{"formula": "AgMnV₂O₇", "sg": "C2, no. 5", "xc": "r²SCAN+SOC", "orbital moments (spins along [1 0 −1], Ag) [μB]": 0.005, "orbital moments (spins along [1 0 −1], Mn) [μB]": -0.027, "orbital moments (spins along [1 0 −1], V) [μB]": -0.003}